Simulation summary

Task: estimate the r2SCAN meta-GGA result for CuZr3S6 in Cm.
Answer: magnetic moment per formula unit 0.00 μB